| Crystal | Symmetry | Case | Theory | Remark | Result |
|---|---|---|---|---|---|
| La3Co2B2N3 | I4/mmm | - | r2SCAN | - | plasma frequency 2.41 eV; rms Fermi velocity 3.62 ×10⁵ m/s; resistivity times mean free path 32.8 ×10⁻¹⁶ Ω m²; lowest plasma frequency 1.96 eV; highest plasma frequency 2.61 eV; resistivity times mean free path along best axis 26.7 ×10⁻¹⁶ Ω m² |
| CaGaO<sub>4</sub>B | Ccc2, orthorhombic | Mg-on-Ga substitution | r2SCAN with HSE06 band edges | further charges may be stable | zero phonon line (electron capture at charge 0) 3.66 eV; relaxation energy (electron capture at charge 0) 1.24 eV; mean phonon energy (electron capture at charge 0) 64 meV; lower bound on the Huang Rhys factor (electron capture at charge 0) 19.4; classical barrier to nonradiative capture (electron capture at charge 0) 1.18 eV; emission peak if radiative (electron capture at charge 0) 2.42 eV |
| Pt<sub>2</sub>Rh<sub>3</sub>Ru<sub>4</sub> | C2/m, monoclinic | - | r2SCAN | - | states at the Fermi level per eV per atom of its element (Ru 4d) 0.99; states at the Fermi level per eV per atom of its element (Rh 4d) 0.92; states at the Fermi level per eV per atom of its element (Pt 5d) 0.59 |
| SrSc2Te4 | Pnma | - | r2SCAN and r2SCAN+rVV10 | - | electronic permittivity 9.66; ionic permittivity 9.15; refractive index 3.11; birefringence 0.168; reflectance below the gap 0.263; electronic polarisability 38.0 Å³ per formula unit |
| monoclinic MnH2C6O4S | C2/c | - | r2SCAN+rVV10 | - | Neel temperature 24 K; mean field temperature 52 K; Curie Weiss temperature -8.0 K; magnon bandwidth 7.7 meV; fastest magnon speed 2.0 km/s |
| Hg<sub>2</sub>U | P6/mmm, hexagonal | +3.6% biaxial strain in the (0001) plane | LDA | - | calculated band gap 0.00 eV |
| Al<sub>2</sub>B<sub>2</sub>P<sub>3</sub>As | P3m1, trigonal | - | PBEsol | - | volume 16.2 Å³/atom |
| ZnZrSc<sub>2</sub> | P4mm, tetragonal | - | r2SCAN | - | states at the Fermi level per eV per atom of its element (Sc 3d) 0.87; states at the Fermi level per eV per atom of its element (Zr 4d) 0.97; states at the Fermi level per eV per atom of its element (Zn 3d) 0.012 |
| orthorhombic Y3MnO7 | C222_1, orthorhombic | - | r2SCAN+U | - | energy above hull 83 meV/atom; density 5.20 g/cm³ |
| ZnAu<sub>6</sub>Zr | C2/m, monoclinic | - | r2SCAN | - | unscreened plasma energy of free electrons 4.12 eV; least unscreened plasma energy over polarisations 3.17 eV; plasmonic quality −ε1/ε2 at 633 nm 0.10; sunlight absorbed by an opaque piece 39 %; daylight through a 10 nm film 20 %; width of hyperbolic range 0.00 eV |
| Mo<sub>3</sub>Na<sub>2</sub>Te<sub>4</sub>(100) surface | P-1, triclinic | - | r2SCAN+rVV10 | - | surface energy 0.38 J/m2 |
| UZnPbO<sub>5</sub> | C2/c, monoclinic | - | r2SCAN | - | energy of formation -2.37 eV/atom |